{"compound": "defect chalcopyrite ZnAl2Te4 (100)/cubic PbSe (100)", "method": "r2SCAN+rVV10", "work of separation (WoS) [J m⁻²]": 0.23, "minimum interfacial distance [Å]": 3.62, "interfacial dipole [eV]": -0.17}
{"compound": "monoclinic Y2Si2O7 (110)/orthorhombic perovskite BaTiO3 (100)", "method": "r2SCAN+rVV10", "work of separation (WoS) [J m⁻²]": 1.47, "minimum interfacial distance [Å]": 2.00, "interfacial dipole [eV]": -0.34}
{"compound": "hexagonal GaS (0001)/B1 KF (100)", "method": "r2SCAN+rVV10", "work of separation (WoS) [J m⁻²]": 0.186, "minimum interfacial distance [Å]": 3.35, "interfacial dipole [eV]": 0.370}
{"compound": "tetragonal ZnGeAs2 (110)/cubic Si (110)", "method": "r2SCAN+rVV10", "work of separation (WoS) [J m⁻²]": 2.55, "minimum interfacial distance [Å]": 2.33, "interfacial dipole [eV]": -0.237}